First-principles data

When orthorhombic As₂BaBe₈P₄ in Immm is calculated with r2SCAN+rVV10, the cell volume is 454.5 Å³ and the number of formula units Z is 2. When monoclinic AsIn₂Sb in C2/m is calculated with PBEsol, the cell volume is 399.8 Å³, the number of atoms in the cell is 16 and the volume per atom is 24.99 Å³. We ran r2SCAN+rVV10 on Cs2SrSnI6 in P21/c and found that its cell volume (40 atoms) is 1786 Å³ and its volume per atom is 44.64 Å³. We ran r2SCAN on monoclinic scandium digermanate in P2₁/m and found that its cell volume (22 atoms) is 263.6 Å³. When trigonal CdHgMgS₃ in P3m1 is calculated with revPBE, the cell volume (Z = 1) is 156.0 Å³. When hexagonal AsHfSbTi in P6₃mc is calculated with PET-MAD-S 1.6 (machine-learned potential), the cell volume (8 atoms) is 168.6 Å³. We ran WC on trigonal HgI₆RhTl in P312 and found that its cell volume (9 atoms) is 340.2 Å³. When trigonal S₅SeSn₆ in P3̄m1 is calculated with LDA, the cell volume (Z = 1) is 281.6 Å³. When Pb2MgSe3 in P-3m1 is calculated with PET-MAD-S 1.6 (machine-learned potential), the cell volume (Z = 1) is 158.6 Å³. We ran PBEsol on rhombohedral F₆IrLi in R3̄ (remark: doubtful) and found that its cell volume (hexagonal axes) is 303.1 Å³ and its number of formula units Z is 3. We ran r2SCANh on monoclinic AlBa₃N₃ in P2₁/c and found that its cell volume is 548.0 Å³ and its number of atoms in the cell is 28. When hexagonal Co₂Fe in P6̄m2 is calculated with EAM (force field), the cell volume (6 atoms) is 67.28 Å³. When Ge2As2Te5 in P-3m1 is calculated with r2SCAN+rVV10, the cell volume (9 atoms) is 245.7 Å³. We ran r2SCAN on orthorhombic Bi₂Cd₂KNa in Amm2 and found that its cell volume is 403.4 Å³ and its number of formula units Z is 2. We ran r2SCAN+U on triclinic BaFeKNa₂O₁₈Si₄Ti₃ in P1 and found that its cell volume (Z = 1) is 379.8 Å³. When orthorhombic CGe₃Pb₂ in Imm2 is calculated with LDA, the cell volume (Z = 2) is 268.5 Å³. We ran PBEsol on rhombohedral AlGaPSb in R3m and found that its cell volume (hexagonal axes) is 296.8 Å³, its number of formula units Z is 3 and its volume per atom is 24.73 Å³. When rhombohedral elemental gallium in R3̄m is calculated with PBEsol, the cell volume (hexagonal axes, 36 atoms) is 776.3 Å³. We ran r2SCAN on tetragonal Co₃₄Ga₃₃Zr₃ in P4/m and found that its cell volume (70 atoms) is 850.5 Å³. We ran PBE on orthorhombic GaNi₂Zn in Pmm2 and found that its cell volume is 147.3 Å³ and its number of formula units Z is 3. When Li2ZnCl4 in I4/mmm is calculated with r2SCAN, the cell volume is 263.5 Å³ and the number of formula units Z is 2. When TlBO3 in R-3c is calculated with HSE06, the cell volume (hexagonal axes, Z = 6) is 342.9 Å³. We ran PBEsol on tetragonal AsBaNiO₆Sr in P4/nmm and found that its cell volume (Z = 2) is 230.9 Å³. We ran r2SCAN on monoclinic AlScZn₁₁ in C2/m and found that its cell volume (26 atoms) is 386.9 Å³ and its volume per atom is 14.88 Å³. We ran BLYP on rhombohedral AuMg₂Zn₃ in R3̄m and found that its cell volume (hexagonal axes, Z = 3) is 316.4 Å³. When trigonal MoSSe₃W in P3m1 is calculated with PBE+D3(BJ), the cell volume is 114.6 Å³, the number of formula units Z is 1 and the volume per atom is 19.10 Å³. We ran r2SCAN+D3(BJ) on triclinic C₁₀H₁₂N₂O₈S₂ in P1̄ and found that its cell volume is 344.6 Å³ and its number of atoms in the cell is 34. When Zr3MoCN3 in Amm2 is calculated with PET-MAD-S 1.6 (machine-learned potential), the cell volume is 189.2 Å³, the number of formula units Z is 2 and the volume per atom is 11.82 Å³. When LaCu2Si2 in I4/mmm is calculated with CHGNet 0.3.0 (machine-learned potential), the cell volume (Z = 2) is 172.0 Å³ and the volume per atom is 17.20 Å³. We ran PBEsol+U on K2NiF4-type calcium orthosilicate in I4/mmm and found that its cell volume is 148.3 Å³, its number of atoms in the cell is 14 and its volume per atom is 10.59 Å³. We ran r2SCAN on monoclinic K₂O₁₁Sb₄ in C2/m and found that its cell volume (68 atoms) is 1059 Å³ and its volume per atom is 15.58 Å³. We ran r2SCAN on rhombohedral Bi₂Hf₂O₉Rb₄ in R3̄m and found that its cell volume (hexagonal axes, Z = 3) is 919.5 Å³.